Calculated properties

Crystal, Space group, Case, Method, Result
C₆H₁₂F₆O₈S₄Sr, "C2/c, no. 15", -, r²SCAN+rVV10, field gradient Vzz (Sr) 4.84 ×10²¹ V/m²; field gradient's asymmetry (Sr) 0.01; quadrupole coupling size (Sr) 35.7 MHz; highest NQR line (Sr) 5.95 MHz
Br₂CdFTl, "P2₁/m, no. 11", "+1% biaxial strain parallel to (001), zero out-of-plane strain", r²SCAN+rVV10, lowest optical phonon at the zone centre (negative if imaginary) 35.05 cm⁻¹